Simulation summary

At the r2SCAN level, monoclinic V5Al2 (C2/m) shows a states at the Fermi level per eV per atom of its element (V 3d) of 0.68 and a states at the Fermi level per eV per atom of its element (Al 3p) of 0.14.

At the r2SCAN level, monoclinic MgIn2 (P2/m) shows a field gradient Vzz (Mg) of -0.03 ×10²¹ V/m².

At the r2SCAN level, monoclinic Na3Cu(NO3)(P2O7)·3H2O (P21/m) shows a net moment of 0.00 μB/atom.

According to PBEsol, the C interstitial in monoclinic Ni4Ge3As (Pm) has a binding energy of one added C atom of -3.03 eV, a volume that one added C atom takes up of 10.5 Å³ and a change of the cell's net moment with one C atom added of 0.00 μB.

According to HSE06, hole carriers in trigonal SmH3 has a Seebeck coefficient at 300 K (doping 1e+18 per cm³) of 352 μV/K, a Seebeck coefficient at 300 K (doping 1e+19 per cm³) of 167 μV/K and a Seebeck coefficient at 300 K (doping 1e+20 per cm³) of 46 μV/K.

According to HSE06, a Ga atom occupying a B lattice site in hexagonal BaSrPt8B2 (P6/mmm) (1 in 6) has a density of states within about 0.4 eV of the Fermi level of 0.356 states/eV per atom.

According to r2SCAN + spin-orbit coupling, tetragonal Ag2MgSnS4 (I-4) (remark: The undoped crystal's own electrons and holes change the coefficient by 10 μV/K or more up to 10¹⁸ per cm³ at 900 K, and the second set's often at heavier doping and lower temperature too. Those values hang on the gap, and on giving electrons and holes the same relaxation time. r2SCAN usually makes a gap too narrow. HSE06 gives these bands a gap of 1.94 eV) has a undoped Seebeck coefficient (900 K) of -563 μV/K.

At the r2SCAN+rVV10 level, tetragonal Ca4Sb2S (I4/mmm) shows an energy of formation of -1.48 eV/atom.